r2SCAN meta-GGA gives Mg14ZrCu [Amm2] a mean Bader atomic volume of magnesium of 16.2 Å^3, a mean Bader atomic volume of zirconium of 61.3 Å^3 and a mean Bader atomic volume of copper of 46.9 Å^3.
r2SCAN meta-GGA gives Sc3NiIn [P63/mmc] a density of states at the Fermi level of 0.50 per eV per atom.
r²SCAN+U gives MgCr3(SO4)3(SeO4)3 [P1] a me* at 16° from c of 8.6 m_0, a me* at 16° from a of 21 m_0 and an electron effective mass m* along a direction tilted 10° from the reciprocal axis b* of 25 m_0.
r2SCAN meta-GGA gives the (310) surface of Sc2SnO5 [C2/c] (remark: about 0.5 eV less on a face of like energy) a surface semilocal EA of 2.72 eV and a depth of the valence band maximum below the vacuum level in semilocal DFT of 6.78 eV.
r2SCAN meta-GGA gives Ti₃SnN [#221] a B0 of 151 GPa.
HSE06 hybrid DFT gives Pb₂ClF₅ [#107] a calculated minimum direct band gap of 3.934 eV.
r²SCAN + SOC gives C₁₆H₁₃Cl₂N₃S [#15] a magnitude of the valence-band spin splitting of 0.00 meV, a VB spin-splitting coefficient α of 0.00 eV Å, a conduction band spin-splitting energy of 0.00 meV and a conduction-band spin-splitting coefficient α of 0.00 eV Å.
r2SCAN meta-GGA predicts that Al on C's site next to B on C's site in C [Fd-3m] has an ε(+/0) − Ev of -0.19 eV, an ε(0/-) − Ev of 1.70 eV and an ε(-/2-) − Ev of 3.62 eV.
r²SCAN+rVV10 predicts that CoAuSn₄(1 0 1) surface [#123] (thickness t = 7.4 Å) has a surface energy per unit area of 0.69 J/m².
r2SCAN meta-GGA gives Mn₂Ni₅Si [#123] a total magnetic moment per atom of 0.04 Bohr magnetons per atom.
r2SCAN meta-GGA gives Sr₂Mg₄AgAu₃ [#115] a bare Drude plasma energy of 4.91 eV, a minimum principal-axis bare plasma energy ħω_p,min of 4.11 eV, a lowest plasmon excitation energy of 4.17 eV, a spectral width of the transmission window above the plasmon of 0.00 eV, a plasmonic quality factor −ε1/ε2 at 633 nm of 1.4 and a solar absorptance of an opaque sample of 22 %.
r²SCAN+rVV10 gives Sr₂ZnP₂ [#72] a cell volume per atom of 24.8 Å^3/atom.